First-principles data

PdCu4Mg3Zn (Fmm2); PET-MAD-S 1.6 (machine-learned potential); unit-cell volume 516.1 Å³; number of formula units Z 4
monoclinic La3YFe4O12 (Pm, No. 6); r²SCAN+U; volume of the conventional unit cell 240.4 Å³; number of atoms in the cell 20; volume per atom 12.02 Å³
bixbyite In2O3; DFT-r2SCAN; volume of the unit cell (Z = 16) 1048 Å³
Ba3Mg5Ge4 (P-43m); DFT (LDA); volume of the conventional unit cell 339.9 Å³; number of atoms in the cell 12; volume per atom 28.32 Å³
fluorite-type CoSi2 (Fm-3m); SCAN; unit-cell volume 149.9 Å³; number of formula units Z 4
AgBiP2Se6 (R-3); r²SCAN+D4; unit cell volume (hexagonal axes) 1555 Å³; number of atoms in the cell 60
trigonal FrKAu2Te2 (P-3m1, No. 164); DFT-PBEsol; conventional cell volume 201.3 Å³; number of atoms in the cell 6
fcc Ni; DFT-PBE; volume of the conventional unit cell (4 atoms) 43.53 Å³; volume per atom 10.88 Å³
monoclinic Eu2Zn3In (Cm, No. 8); DFT-HSE06; cell volume (Z = 2) 301.4 Å³; volume per atom 25.12 Å³
tetragonal Y2LuInO (P4/mmm, No. 123); DFT (LDA); unit-cell volume (5 atoms) 99.49 Å³
rhombohedral Cs2Zr7CBr18 (R-3, No. 148); r²SCAN+rVV10; unit cell volume (hexagonal axes) 2376 Å³; number of formula units Z 3; volume per atom 28.29 Å³
orthorhombic In5BP5Sb (Pmm2, No. 25); DFT-r2SCAN; unit-cell volume 292.8 Å³; number of formula units Z 1; volume per atom 24.40 Å³
cubic UNi4Zn (F-43m, No. 216); DFT-r2SCAN; cell volume V (24 atoms) 319.2 Å³
tetragonal HfSi4C5 (I-4, No. 82); DFT-r2SCAN; cell volume (Z = 2) 226.5 Å³
tetragonal PtZn2Al (P4/mmm, No. 123); HISS; conventional cell volume (4 atoms) 57.01 Å³
cubic Cd3HgSe4 (P-43m, No. 215); Stillinger-Weber (force field); conventional cell volume 222.4 Å³; number of formula units Z 1
trigonal AlSiO3 (P-31m, No. 162); r²SCAN+rVV10; unit-cell volume 106.8 Å³; number of formula units Z 2
rhombohedral Tl3AsSe3 (R3m, No. 160); DFT-HSE06; unit cell volume (hexagonal axes, 21 atoms) 648.1 Å³
Li3AlH6 (R-3); DFT-r2SCAN; unit cell volume (hexagonal axes) 519.6 Å³; number of atoms in the cell 60; volume per atom 8.660 Å³
monoclinic AgCuGeS3 (Cm, No. 8); DFT-PBE; cell volume (Z = 2) 251.0 Å³
trigonal InAs2O6 (P-31m, No. 162); r²SCAN+rVV10; unit cell volume 100.2 Å³; number of formula units Z 1; volume per atom 11.13 Å³
Ag2ReF6 (P-3m1); SevenNet-0+D3(BJ) (machine-learned potential) (remark: doubtful: it relaxed to a cell whose proportions differ from the given one's by over 8%); conventional cell volume 122.2 Å³; number of formula units Z 1
triclinic NH4HPO3F (P-1, No. 2); r²SCAN+rVV10; volume of the conventional unit cell 378.8 Å³; number of atoms in the cell 44
Ir2Au (I4/mmm); PET-OMAD-S (machine-learned potential); cell volume 90.30 Å³; number of atoms in the cell 6
triclinic Bi2Sb4O8Se (P-1, No. 2); MACE-MPA-0 (machine-learned potential); unit cell volume 314.1 Å³; number of atoms in the cell 15
hexagonal K2Ag2SeTe (P-6m2, No. 187); DFT (LDA); conventional cell volume 160.5 Å³; number of formula units Z 1
LiBaF3 (Pm-3m); revPBE+D3; unit cell volume (5 atoms) 65.15 Å³; volume per atom 13.03 Å³
trigonal BaSrHg2Sb2 (P-3m1, No. 164); DFT-PBEsol; cell volume 183.3 Å³; number of atoms in the cell 6
tetragonal SrAgBi2 (I4/mmm, No. 139); r²SCAN+rVV10; cell volume V 462.7 Å³; number of atoms in the cell 16
TiMoSi (Pnma); PET-OMAD-S (machine-learned potential); volume of the conventional unit cell 178.5 Å³; number of atoms in the cell 12
tetragonal W2MnB2 (P4/mbm, No. 127); DFT-PBEsol; volume of the conventional unit cell 104.0 Å³; number of atoms in the cell 10
rhombohedral LiLa2FeO6 (R-3, No. 148); DFT-r2SCAN; cell volume V (hexagonal axes, Z = 3) 336.6 Å³; volume per atom 11.22 Å³